DFT results

compound, space group, theory, result
RbAgOsCl6, P1, r²SCAN+rVV10, energy above the hull (EAH) 60 meV/atom; cohesive energy per atom 3.31 eV per atom; calculated density 4.09 g/cm3; formation energy with SOC -1.046 eV per atom
Rb3Sr2NpTe6, #12, r²SCAN+rVV10, energy above the hull (EAH) 67 meV/atom; cohesive energy per atom 3.63 eV per atom; calculated density 4.97 g/cm3
C20H22AuF6N2O6Sb, #2, r²SCAN+rVV10, energy above the hull (EAH) 284 meV/atom; cohesive energy per atom 4.70 eV per atom; calculated density 2.28 g/cm3; formation energy with SOC -0.491 eV per atom
Ca3InN3, #176, DFT (r2SCAN), energy above the hull (EAH) 76 meV/atom; cohesive energy per atom 4.02 eV per atom; calculated density 3.82 g/cm3
Rb3MgHg2Cl9, #164, r²SCAN+rVV10, energy above the hull (EAH) 37 meV/atom; cohesive energy per atom 2.89 eV per atom; calculated density 4.04 g/cm3; formation energy with SOC -1.710 eV per atom
Ag5Hg4P8Cl5, C2/m, DFT (r2SCAN), energy above the hull (EAH) 0.0 meV/atom; cohesive energy per atom 2.64 eV per atom; calculated density 6.00 g/cm3; formation energy with SOC -0.380 eV per atom
Ca2AcPaP4, #10, r²SCAN+rVV10, energy above the hull (EAH) 69 meV/atom; cohesive energy per atom 5.14 eV per atom; calculated density 5.32 g/cm3; formation energy with SOC -1.481 eV per atom
Pb6LaO7Br, #63, r²SCAN+rVV10, energy above the hull (EAH) 0.0 meV/atom; cohesive energy per atom 4.65 eV per atom; calculated density 8.37 g/cm3; formation energy with SOC -1.601 eV per atom
Ca7H12I2, #174, DFT (r2SCAN), energy above the hull (EAH) 47 meV/atom; cohesive energy per atom 2.95 eV per atom; calculated density 2.95 g/cm3; formation energy with SOC -0.800 eV per atom
CaZnCl4, #88, DFT (r2SCAN), energy above the hull (EAH) 14 meV/atom; cohesive energy per atom 3.50 eV per atom; calculated density 2.93 g/cm3
Na2BiAsTe4, #10, r²SCAN+rVV10, energy above the hull (EAH) 38 meV/atom; cohesive energy per atom 2.74 eV per atom; calculated density 5.74 g/cm3; formation energy with SOC -0.473 eV per atom